Calculations on amorphous molybdenum-titanium-aluminum (61 at.% Mo, 26 at.% Ti and 13 at.% Al) with r²SCAN (remark: a learned potential made the glass; some cells are partly ordered) yield a vibrational entropy at 300 K of 3.73 k_B per atom and a zero-point energy of 35.3 meV/atom.
Calculations on HgBeZr [Cmcm, #63] with r²SCAN yield a formation energy relative to the convex hull of 0.0 meV/atom, a cohesive energy of 3.56 eV per atom, a Fermi-level density of states of 0.37 per eV per atom, a γ_bare of 2.64 mJ/(mol K²), a crystallographic density D_x of 9.66 g/cm³ and a ΔE_f with SOC of -0.284 eV per atom.
Calculations on Tl3Pu2HfSe6 [C2/m] with r2SCAN+rVV10 yield a formation energy relative to the convex hull of 31 meV/atom, a cohesive energy of 4.41 eV per atom, a Fermi-level density of states of 0.59 per eV per atom, a γ_bare of 16.6 mJ/(mol K²), a crystallographic density D_x of 8.56 g/cm³ and a ΔE_f with SOC of -1.237 eV per atom.
With r²SCAN, we obtain for Y2UN3 [Immm] a formation energy relative to the convex hull of 13 meV/atom, a cohesive energy of 6.50 eV per atom, a Fermi-level density of states of 0.32 per eV per atom, a γ_bare of 4.56 mJ/(mol K²), a crystallographic density D_x of 8.64 g/cm³ and a ΔE_f with SOC of -1.833 eV per atom.
Calculations on Mo₂Hf₂C₃N [Pmmm, #47] with PBEsol+DMFT yield a γ of 10.752 mJ/(mol K²).
With r2SCAN+U, we obtain for VSc₃O₆ [R3̄, #148] a C_V at 50 K of 13 J/(mol K), a C_V at 100 K of 59 J/(mol K), a C_V at 200 K of 145 J/(mol K), a C_V at 298 K of 189 J/(mol K), a C_V at 600 K of 231 J/(mol K) and a C_V at 1000 K of 243 J/(mol K).
Calculations on RhMnGe [Pnma, #62] with r²SCAN yield a formation energy relative to the convex hull of 23 meV/atom, a cohesive energy of 4.69 eV per atom, a Fermi-level density of states of 0.26 per eV per atom, a γ_bare of 1.86 mJ/(mol K²) and a crystallographic density D_x of 8.57 g/cm³.
With r²SCAN, we obtain for Au₇Pd₂Ca₃ [R3̄m, #166] a formation energy relative to the convex hull of 42 meV/atom, a cohesive energy of 3.80 eV per atom, a Fermi-level density of states of 0.33 per eV per atom, a γ_bare of 9.4 mJ/(mol K²), a crystallographic density D_x of 11.68 g/cm³ and a ΔE_f with SOC of -0.621 eV per atom.
Calculations on Ni₉Ti₂Y [P4/mmm, #123] with r²SCAN yield a formation energy relative to the convex hull of 77 meV/atom, a cohesive energy of 4.96 eV per atom, a Fermi-level density of states of 0.40 per eV per atom, a γ_bare of 11.4 mJ/(mol K²) and a crystallographic density D_x of 8.08 g/cm³.
With r²SCAN, we obtain for Rh₃Y₂Si₅ [Ibam, #72] a formation energy relative to the convex hull of 0.0 meV/atom, a cohesive energy of 5.82 eV per atom, a Fermi-level density of states of 0.38 per eV per atom, a γ_bare of 9.0 mJ/(mol K²) and a crystallographic density D_x of 6.39 g/cm³.
With r²SCAN, we obtain for SrS₄O₁₃ [C2/c, #15] a C_V at 50 K of 72 J/(mol K), a C_V at 100 K of 140 J/(mol K), a C_V at 200 K of 229 J/(mol K), a C_V at 298 K of 286 J/(mol K), a C_V at 600 K of 378 J/(mol K) and a C_V at 1000 K of 418 J/(mol K).
Calculations on HfNbB₂ [Amm2, #38] with PBEsol+DMFT (remark: doubtful: differences from other cells or methods may come from unequal k-meshes, smearings or other settings) yield a γ of 3.420 mJ/(mol K²).
With r²SCAN, we obtain for Ir₆CrNb [P6̄m2, #187] a formation energy relative to the convex hull of 51 meV/atom, a cohesive energy of 7.00 eV per atom, a Fermi-level density of states of 0.59 per eV per atom, a γ_bare of 11.12 mJ/(mol K²), a crystallographic density D_x of 18.8 g/cm³ and a ΔE_f with SOC of -0.413 eV per atom.
Calculations on Ag₂CuMg₈ [C2/m, #12] with r²SCAN yield a formation energy relative to the convex hull of 42 meV/atom, a cohesive energy of 2.20 eV per atom, a Fermi-level density of states of 0.30 per eV per atom, a γ_bare of 7.9 mJ/(mol K²) and a crystallographic density D_x of 3.64 g/cm³.
With r2SCAN+rVV10, we obtain for AuBi [P63/mmc] a formation energy relative to the convex hull of 0.0 meV/atom, a cohesive energy of 3.18 eV per atom, a Fermi-level density of states of 0.41 per eV per atom, a γ_bare of 1.92 mJ/(mol K²), a crystallographic density D_x of 13.37 g/cm³ and a ΔE_f with SOC of 0.037 eV per atom.
With PBEsol+DMFT, we obtain for RuNiMgGa [F-43m] a γ of 4.648 mJ/(mol K²).
With PBEsol+DMFT, we obtain for RuSi [R3̄m, #166] a γ of 0.630 mJ/(mol K²).
With r2SCAN+U+rVV10, we obtain for Mn₃Tl₂Cl₈ [C2/m, #12] a C_V at 50 K of 133 J/(mol K), a C_V at 100 K of 231 J/(mol K), a C_V at 200 K of 294 J/(mol K), a C_V at 298 K of 309 J/(mol K), a C_V at 600 K of 321 J/(mol K) and a C_V at 1000 K of 322 J/(mol K).
Calculations on Mg3RhSn2 [Immm] with r²SCAN yield a formation energy relative to the convex hull of 70 meV/atom, a cohesive energy of 3.17 eV per atom, a Fermi-level density of states of 0.38 per eV per atom, a γ_bare of 5.34 mJ/(mol K²), a crystallographic density D_x of 5.54 g/cm³ and a ΔE_f with SOC of -0.319 eV per atom.
With r²SCAN, we obtain for Au₃PdSc₄ [Pmmm, #47] a formation energy relative to the convex hull of 7 meV/atom, a cohesive energy of 4.68 eV per atom, a Fermi-level density of states of 0.62 per eV per atom, a γ_bare of 11.68 mJ/(mol K²), a crystallographic density D_x of 9.58 g/cm³ and a ΔE_f with SOC of -0.891 eV per atom.
With r²SCAN, we obtain for PtRhMg₄Si₂ [P6̄m2, #187] a formation energy relative to the convex hull of 0.0 meV/atom, a cohesive energy of 4.05 eV per atom, a Fermi-level density of states of 0.16 per eV per atom, a γ_bare of 3.04 mJ/(mol K²), a crystallographic density D_x of 5.59 g/cm³ and a ΔE_f with SOC of -0.638 eV per atom.
Calculations on Mg2NiP2 [Immm] with PET-MAD, harmonic, at constant volume, on a structure that the potential relaxed and DFT didn't yield a lattice specific heat C_v at 298 K (harmonic phonons, ML potential) of 110.5 J/(mol K).
Calculations on Pd₂Al with 4/8 substitution of Al atoms by In with r²SCAN yield an excess volume relative to the pure elements of -8.83 %, a formation enthalpy ΔH_f of -0.6929 eV/atom and a signed distance to the convex hull of competing phases (negative if stable) of 0.0142 eV/atom.
Calculations on Pd2SnGe [Pmn21] with r²SCAN yield a formation energy relative to the convex hull of 8 meV/atom, a cohesive energy of 4.29 eV per atom, a Fermi-level density of states of 0.25 per eV per atom, a γ_bare of 2.40 mJ/(mol K²), a crystallographic density D_x of 9.45 g/cm³ and a ΔE_f with SOC of -0.448 eV per atom.